Computed values

compound  symmetry  theory  remark  result
CaIrF6  C2/m  DFT-HSE06  -  largest absolute integrated magnetization in any Ir atomic sphere 0.54 Bohr magnetons
LiPb2NiO6  P1  DFT-HSE06  -  largest absolute integrated magnetization in any Ni atomic sphere 0.88 Bohr magnetons
SrVF5  P2_1/c  DFT-HSE06  -  largest absolute integrated magnetization in any V atomic sphere 1.52 Bohr magnetons
Mg2Cr2O7  P-1  DFT-HSE06  -  largest absolute integrated magnetization in any Cr atomic sphere 1.54 Bohr magnetons
Mn5Si2O10  P2_1/c  DFT-HSE06  -  largest absolute integrated magnetization in any Mn atomic sphere 4.20 Bohr magnetons
Ca2DyUO6  R3  DFT-HSE06  4f moments left out  largest absolute integrated magnetization in any U atomic sphere 0.88 Bohr magnetons
SrNpO2(SeO3)2  P-1  DFT-HSE06  -  largest absolute integrated magnetization in any Np atomic sphere 0.80 Bohr magnetons
V2MoS6  C2/m  DFT-HSE06  -  largest absolute integrated magnetization in any V atomic sphere 0.93 Bohr magnetons
Ni2Ta11Se8  Pnnm  DFT-HSE06  -  largest absolute integrated magnetization in any Ni atomic sphere 0.27 Bohr magnetons; largest absolute integrated magnetization in any Ta atomic sphere 0.17 Bohr magnetons
Cs2RbCo2F7  Imm2  DFT-HSE06  -  largest absolute integrated magnetization in any Co atomic sphere 2.64 Bohr magnetons
ZnV3O8  Iba2  DFT-HSE06  -  largest absolute integrated magnetization in any V atomic sphere 0.71 Bohr magnetons
CuZn2IrO6  P2_1/c  DFT-HSE06  -  largest absolute integrated magnetization in any Ir atomic sphere 0.82 Bohr magnetons; largest absolute integrated magnetization in any O atomic sphere 0.24 Bohr magnetons
FeAs2O4  P42/mbc  DFT-HSE06  -  largest absolute integrated magnetization in any Fe atomic sphere 3.44 Bohr magnetons
K2Cu2(SO4)3  P2_12_12_1  DFT-HSE06  -  largest absolute integrated magnetization in any Cu atomic sphere 0.79 Bohr magnetons
AgVCl5  C2/c  DFT-HSE06  -  largest absolute integrated magnetization in any V atomic sphere 0.88 Bohr magnetons
NaTi4O8  P-1  DFT-HSE06  -  largest absolute integrated magnetization in any Ti atomic sphere 0.59 Bohr magnetons